DFT results

TiV8 (C2/m)
functional: DFT (r2SCAN)
nearest neighbours (V–V): 2.55 Å
nearest neighbours (Ti–V): 2.64 Å